Calculated properties

r2SCAN+D3 gives B11Li6O22Rb5 (C2) a unit-cell volume (Z = 2) of 1069 Å³. r2SCAN+rVV10 gives O4SnTi (C2/m) a unit-cell volume (24 atoms) of 300.2 Å³ and a volume per atom of 12.51 Å³. r2SCAN meta-GGA predicts that Ba2FeO6Ti (I4/mmm) has a unit-cell volume of 254.4 Å³ and a number of atoms in the cell of 20. r2SCAN meta-GGA gives Sr2PAt (R-3m) a unit-cell volume (hexagonal axes) of 432.5 Å³ and a number of atoms in the cell of 12. SCAN gives Ba3Tb2P4S16 (Pbcn) a unit-cell volume of 2520 Å³, a number of atoms in the cell of 100 and a volume per atom of 25.20 Å³. r2SCAN+rVV10 gives AuTl (Fm-3m) a unit-cell volume of 194.4 Å³ and a number of formula units Z of 4. vdW-DF predicts that Hf2NZr (Cmmm) has a unit-cell volume (Z = 2) of 146.0 Å³. r2SCAN meta-GGA predicts that O16Sn11Sr4W (P1) has a unit-cell volume (32 atoms) of 593.3 Å³ and a volume per atom of 18.54 Å³. HSE06 hybrid DFT predicts that CdCl6CsTl (P312) has a unit-cell volume (9 atoms) of 317.5 Å³. HSE06 hybrid DFT gives CuPbS3Y (P21/m) a unit-cell volume (12 atoms) of 260.6 Å³. DFT (PBEsol) gives BaCa6 (R-3) a unit-cell volume (hexagonal axes, 21 atoms) of 889.8 Å³. HSE06 hybrid DFT gives CaN4Sr (C2) a unit-cell volume of 169.9 Å³ and a number of formula units Z of 2. DFT (PBE) gives rock-salt CdS (Fm-3m) a unit-cell volume of 167.0 Å³ and a number of formula units Z of 4. EAM (force field) gives Co9CuPd2 (Immm) a unit-cell volume of 286.9 Å³ and a number of atoms in the cell of 24. r2SCAN+rVV10 predicts that RbCN3H4 (Pnma) has a unit-cell volume of 355.0 Å³ and a number of atoms in the cell of 36. PET-OMAD-S+D3(BJ) (machine-learned potential) gives Br4GaHg (P-1) a unit-cell volume of 341.9 Å³ and a number of formula units Z of 2. AM05 predicts that FeRu (R-3m) (remark: not the ground state) has a unit-cell volume (hexagonal axes, Z = 3) of 71.69 Å³. PET-MAD-S 1.6 (machine-learned potential) predicts that CsF6HgSc (P312) has a unit-cell volume (Z = 1) of 189.3 Å³. DFT (PBEsol) predicts that Cs3F4In (R3m) has a unit-cell volume (hexagonal axes) of 618.3 Å³ and a number of atoms in the cell of 24. AM05 gives zinc thiogallate (Fd-3m) a unit-cell volume of 1031 Å³, a number of formula units Z of 8 and a volume per atom of 18.42 Å³. DFT (PBE) gives O5Pb3Te (Cmc21) a unit-cell volume (36 atoms) of 731.2 Å³. HSE06 hybrid DFT predicts that Cs2PbBr4 (C2/m) has a unit-cell volume (14 atoms) of 580.1 Å³. r2SCAN meta-GGA gives Au2Ga2Se3Te (C2) a unit-cell volume of 414.1 Å³ and a number of atoms in the cell of 16. r2SCAN+rVV10 predicts that C30H41KO6Si (R3m) has a unit-cell volume (hexagonal axes, 237 atoms) of 2356 Å³. r2SCAN+rVV10 predicts that BS3V (R-3) has a unit-cell volume (hexagonal axes) of 515.7 Å³ and a number of formula units Z of 6. r2SCAN meta-GGA predicts that GaGeMn16 (C2/m) has a unit-cell volume (36 atoms) of 390.5 Å³. DFT (PBE) gives BrNa3O4S (R3m) a unit-cell volume (hexagonal axes, Z = 3) of 496.5 Å³. AM05 predicts that Mo5Ta (P-3m1) has a unit-cell volume (Z = 1) of 93.62 Å³. r2SCAN meta-GGA predicts that Ba4Bi5Sn2 (P2/m) has a unit-cell volume of 421.3 Å³ and a number of atoms in the cell of 11. r2SCAN meta-GGA predicts that barium triselenide (P-421m) has a unit-cell volume of 231.8 Å³ and a number of formula units Z of 2. r2SCAN meta-GGA gives MgRh6Ge3P (P-6m2) a unit-cell volume of 161.7 Å³ and a number of atoms in the cell of 11. HSE06 hybrid DFT predicts that VW (P4/nmm) has a unit-cell volume (4 atoms) of 57.68 Å³.